According to r2SCAN+rVV10, an AuZn (110)/PtGe (001) stack, lattice match 2 has a W_sep of 1.98 J/m2, a minimum atom–atom distance between film and substrate of 2.46 Å and a Φ(AuZn) − Φ(PtGe) of 0.182 eV.
According to DFT-HSE06, C3H6Cl4CuN2O [P2_1/c] has a maximum magnitude of the atomic-sphere moment μ(Cu) of 0.70 μB.